formula & symmetry & case & method & remark & result \\
\hline
actinium magnesium hydride Ac₂MgH₈ & Imm2, No. 44 & - & r2SCAN meta-GGA & - & main component V_zz of the EFG tensor at Ac -8.12 ×10²¹ V/m²; η_Q(Ac) 0.92; main component V_zz of the EFG tensor at Mg 1.27 ×10²¹ V/m²; η_Q(Mg) 0.60; magnitude of C_Q(Mg) 6.11 MHz; highest nuclear quadrupole resonance frequency of magnesium 1.73 MHz \\
ZnIn₂TeSe₃ & P1, No. 1 & holmium-on-indium substitution (Ho_In), Wyckoff site 1a, x = 0.26, y = 0.77, z = 0.51 & HSE06 hybrid DFT & 4f levels left out & (1+/0) level relative to the valence band maximum 0.02 eV; (1+/0) level's depth below the conduction band minimum 1.63 eV \\